First-principles data

Calculations on YSc₃(BO₃)₄ in P1̄ with r2SCAN yield an elastic stiffness C24 of 39.9 GPa, an elastic stiffness C25 of -4.7 GPa, an elastic stiffness C26 of -4.7 GPa, an elastic stiffness C34 of 29.3 GPa, an elastic stiffness C35 of 7.8 GPa and an elastic stiffness C36 of -2.4 GPa.